At the r2SCAN meta-GGA level, Zn3Al7 [C2/m] shows a reflectance (450 nm) of 88 %, a reflectance (550 nm) of 85 %, a reflectance (633 nm) of 80 % and a reflectance (650 nm) of 78 %.
At the r2SCAN+rVV10 level, BaAg2SiTe4 [I222] shows a reflectance (450 nm) of 37 %, a reflectance (550 nm) of 33 %, a reflectance (633 nm) of 31 % and a reflectance (650 nm) of 31 %.
At the r2SCAN+rVV10 level, GaSnSe2 [I4/mcm] shows a reflectance (450 nm) of 30 %, a reflectance (550 nm) of 32 %, a reflectance (633 nm) of 31 % and a reflectance (650 nm) of 32 %.
At the r2SCAN+rVV10 level, SrAg5Te4 [Immm] shows a reflectance (450 nm) of 31 %, a reflectance (550 nm) of 26 %, a reflectance (633 nm) of 24 % and a reflectance (650 nm) of 23 %.
At the r2SCAN meta-GGA level, Co3Al4 [R-3m] shows a reflectance (450 nm) of 41 %, a reflectance (550 nm) of 48 %, a reflectance (633 nm) of 56 % and a reflectance (650 nm) of 56 %.
According to r2SCAN+rVV10, ordered SnTe0.2Se0.8 [C2/m] has a reflectance (450 nm) of 66 %, a reflectance (550 nm) of 67 %, a reflectance (633 nm) of 64 % and a reflectance (650 nm) of 64 %.
At the r2SCAN meta-GGA level, Heusler ScPt2In shows a reflectance (450 nm) of 30 %, a reflectance (550 nm) of 44 %, a reflectance (633 nm) of 73 % and a reflectance (650 nm) of 76 %.
At the r2SCAN meta-GGA level, MgPt2Ga [I4/mmm] shows a reflectance (450 nm) of 48 %, a reflectance (550 nm) of 49 %, a reflectance (633 nm) of 61 % and a reflectance (650 nm) of 62 %.
According to r2SCAN meta-GGA, ordered Zr0.5Ti0.5Rh2Zn [P4/mmm] has a reflectance (450 nm) of 52 %, a reflectance (550 nm) of 36 %, a reflectance (633 nm) of 52 % and a reflectance (650 nm) of 54 %.
According to r2SCAN meta-GGA, Y3Pt4Si4 [Immm] has a reflectance (450 nm) of 44 %, a reflectance (550 nm) of 49 %, a reflectance (633 nm) of 48 % and a reflectance (650 nm) of 48 %.
According to r2SCAN meta-GGA, Ti2FeGa2 [I41/amd] has a reflectance (450 nm) of 53 %, a reflectance (550 nm) of 55 %, a reflectance (633 nm) of 59 % and a reflectance (650 nm) of 59 %.
At the r2SCAN meta-GGA level, Ti2Nb3Mo2 [C2/m] shows a reflectance (450 nm) of 56 %, a reflectance (550 nm) of 58 %, a reflectance (633 nm) of 60 % and a reflectance (650 nm) of 61 %.
At the r2SCAN meta-GGA level, Ru5Ir3 [Cmmm] shows a reflectance (450 nm) of 75 %, a reflectance (550 nm) of 74 %, a reflectance (633 nm) of 75 % and a reflectance (650 nm) of 75 %.
At the r2SCAN meta-GGA level, NbV3Mo4 [P4/mmm] shows a reflectance (450 nm) of 57 %, a reflectance (550 nm) of 61 %, a reflectance (633 nm) of 60 % and a reflectance (650 nm) of 60 %.
At the r2SCAN meta-GGA level, ZrZn11Ga [C2/m] shows a reflectance (450 nm) of 67 %, a reflectance (550 nm) of 64 %, a reflectance (633 nm) of 59 % and a reflectance (650 nm) of 59 %.
At the r2SCAN meta-GGA level, Rh2TaGe [I4/mmm] shows a reflectance (450 nm) of 51 %, a reflectance (550 nm) of 53 %, a reflectance (633 nm) of 51 % and a reflectance (650 nm) of 51 %.
At the r2SCAN meta-GGA level, Cu2Ag3 [C2/m] shows a reflectance (450 nm) of 62 %, a reflectance (550 nm) of 78 %, a reflectance (633 nm) of 88 % and a reflectance (650 nm) of 90 %.
At the r2SCAN meta-GGA level, Ca2Mg3Au9 [C222] shows a reflectance (450 nm) of 63 %, a reflectance (550 nm) of 71 %, a reflectance (633 nm) of 66 % and a reflectance (650 nm) of 66 %.
According to r2SCAN meta-GGA, TiPd6Zn5 [P2/m] has a reflectance (450 nm) of 58 %, a reflectance (550 nm) of 59 %, a reflectance (633 nm) of 61 % and a reflectance (650 nm) of 61 %.
According to r2SCAN+rVV10, Sr2Pd2Bi [C2/c] has a reflectance (450 nm) of 41 %, a reflectance (550 nm) of 44 %, a reflectance (633 nm) of 45 % and a reflectance (650 nm) of 45 %.
At the r2SCAN meta-GGA level, LaCu3 [Pnma] shows a reflectance (450 nm) of 49 %, a reflectance (550 nm) of 59 %, a reflectance (633 nm) of 63 % and a reflectance (650 nm) of 63 %.
At the r2SCAN meta-GGA level, Ti5VPd4 [P4/mmm] shows a reflectance (450 nm) of 46 %, a reflectance (550 nm) of 52 %, a reflectance (633 nm) of 57 % and a reflectance (650 nm) of 59 %.
According to r2SCAN meta-GGA, AgIn3Sn2S8 [R3m] has a reflectance (450 nm) of 28 %, a reflectance (550 nm) of 25 %, a reflectance (633 nm) of 26 % and a reflectance (650 nm) of 26 %.
According to r2SCAN meta-GGA, La2Mg4RhAg [Amm2] has a reflectance (450 nm) of 57 %, a reflectance (550 nm) of 61 %, a reflectance (633 nm) of 61 % and a reflectance (650 nm) of 61 %.